First-principles data

formula, space group, theory, remark, result
Cs6OCl4, R-3c, DFT-r2SCAN, -, conventional cell volume (hexagonal axes) 2579 Å³; number of formula units Z 6; volume per atom 39.07 Å³
aluminum(III) oxide (Al2O3), "R3m, rhombohedral", DFT-PBEsol, -, "unit cell volume (hexagonal axes, 15 atoms) 137.0 Å³; volume per atom 9.132 Å³"
CdAgCsSe2, "I-4m2, tetragonal", DFT-HSE06, -, unit cell volume (10 atoms) 297.5 Å³; volume per atom 29.75 Å³
Heusler FeCo2Si, -, PET-OMat-S (machine-learned potential), -, unit-cell volume (16 atoms) 177.3 Å³; volume per atom 11.08 Å³
PbGeSTe, "Cm, monoclinic", PET-MAD-S 1.6 (machine-learned potential), -, unit-cell volume 454.5 Å³; number of formula units Z 4
MgCuCl3, R-3, DFT-r2SCAN, doubtful: it relaxed to a cell whose proportions differ from the given one's by over 8%, unit cell volume (hexagonal axes) 633.9 Å³; number of formula units Z 6
ZnSbP, "R3m, rhombohedral", AM05, -, cell volume (hexagonal axes) 178.3 Å³; number of atoms in the cell 9
Ag4Si, Cmmm, DFT-PBEsol, -, unit cell volume 172.5 Å³; number of atoms in the cell 10